Within DFT (PBEsol), CuCoTi6 (I4/mmm) is found to have a cell volume V of 236.9 Å³ and a number of atoms in the cell of 16.
Within SevenNet-l3i5 (machine-learned potential), MoIrCoNi (Pmmm) is found to have a cell volume V (4 atoms) of 51.36 Å³.
TaGa5Sc3O14 (P321) was studied in r2SCAN meta-GGA, where its volume of the unit cell equals 261.7 Å³, its number of formula units Z equals 1 and its volume per atom equals 11.38 Å³.
Li3Lu3Se5S (Cm) was studied in r²SCAN+rVV10, where its volume of the conventional unit cell (Z = 2) equals 511.9 Å³.
AlZnMgCa (F-43m) was studied in PET-MAD-S 1.6 (machine-learned potential), where its unit cell volume (16 atoms) equals 339.0 Å³.
Within r2SCAN meta-GGA, YLuSi2O7 (C2) is found to have a volume of the unit cell (Z = 2) of 281.9 Å³ and a volume per atom of 12.82 Å³.
Within DFT (PBE), Ta3AlCN3 (Pmm2) is found to have a unit cell volume (Z = 1) of 83.70 Å³.
Fe3Tl2RbO6 (P2_1) was studied in r²SCAN+rVV10, where its unit cell volume equals 424.8 Å³ and its number of formula units Z equals 2.
CsCuCrF6 (Imma) was studied in r²SCAN+U, where its unit cell volume equals 551.5 Å³, its number of formula units Z equals 4 and its volume per atom equals 15.32 Å³.
Y2Si3Al3 (Pmmm) was studied in HSE12s, where its volume of the conventional unit cell equals 146.8 Å³ and its number of formula units Z equals 1.
Within DFT (PBE), IrRu (R-3m) is found to have a unit cell volume (hexagonal axes, Z = 3) of 84.61 Å³.
Within rev-vdW-DF2, MoPt2S4Se2 (P-6m2) is found to have a conventional cell volume (9 atoms) of 179.6 Å³.
Within DFT (PBE), Hf3TiN4 (R-3m) is found to have a volume of the conventional unit cell (hexagonal axes) of 269.5 Å³ and a number of atoms in the cell of 24.
ZnHgSe2 (P6_3mc) was studied in DFT (PBEsol), where its volume of the unit cell equals 204.1 Å³ and its number of formula units Z equals 2.
Within PET-OMAD-S (machine-learned potential), GaPd2Y2 (P4/mbm) is found to have a unit cell volume of 203.0 Å³ and a number of formula units Z of 2.
Sn2Au3RuEr2 (P-4m2) was studied in r2SCAN meta-GGA, where its volume of the conventional unit cell equals 165.5 Å³, its number of formula units Z equals 1 and its volume per atom equals 20.68 Å³.
Within r²SCAN+D3(BJ), Al2NP (P3m1) is found to have a conventional cell volume of 164.2 Å³ and a number of formula units Z of 3.
Within r2SCAN meta-GGA, L21 Au2MnIn is found to have a cell volume V of 288.3 Å³ and a number of atoms in the cell of 16.
CrAl3Cd2S8 (R-3m) was studied in r²SCAN+rVV10, where its conventional cell volume (hexagonal axes, 42 atoms) equals 810.2 Å³.
Zn2CdMg3O6 (Cm) was studied in MACE-MPA-0 (machine-learned potential), where its conventional cell volume equals 253.5 Å³, its number of formula units Z equals 2 and its volume per atom equals 10.56 Å³.
InAsS3 (Cmc2_1) was studied in optB88-vdW, where its unit-cell volume (20 atoms) equals 446.5 Å³ and its volume per atom equals 22.33 Å³.
BaLu2Te4 (Pnma) was studied in r²SCAN+rVV10, where its unit cell volume (28 atoms) equals 949.2 Å³.
ThCr2Si2-type Rh2BaAs2 (I4/mmm) was studied in PET-OMat-S (machine-learned potential), where its cell volume V (Z = 2) equals 218.6 Å³.
Within r2SCAN meta-GGA, Ba2HgCrO6 (P-1) is found to have a unit cell volume of 367.2 Å³ and a number of atoms in the cell of 20.
ordered In0.5Ga0.5S0.75Se0.25 (Cm) was studied in r²SCAN+D3(BJ), where its unit cell volume equals 395.2 Å³, its number of atoms in the cell equals 16 and its volume per atom equals 24.70 Å³.
Within r2SCAN meta-GGA, RuBiSr2O6 (P2_1/c) is found to have a cell volume V of 285.0 Å³ and a number of formula units Z of 2.
Within r2SCAN meta-GGA, AlSc4N5 (I4/m) is found to have a conventional cell volume of 217.8 Å³, a number of formula units Z of 2 and a volume per atom of 10.89 Å³.
Within DFT (PBEsol), monoclinic CoGe (C2/m) is found to have a cell volume V (Z = 8) of 205.2 Å³ and a volume per atom of 12.82 Å³.
Ti2CSn (R-3m) was studied in MACE-MPA-0 (machine-learned potential), where its volume of the conventional unit cell (hexagonal axes) equals 183.0 Å³, its number of atoms in the cell equals 12 and its volume per atom equals 15.25 Å³.
Within DFT (PBE), PbCl4 (R-3m) is found to have a unit cell volume (hexagonal axes, 15 atoms) of 588.1 Å³.
δ-AlO2H (Pmn2_1) was studied in PBE0, where its unit cell volume equals 56.40 Å³, its number of formula units Z equals 2 and its volume per atom equals 7.050 Å³.
Pb3I4Br2 (R-3m) was studied in rev-vdW-DF2, where its unit-cell volume (hexagonal axes) equals 1082 Å³ and its number of formula units Z equals 3.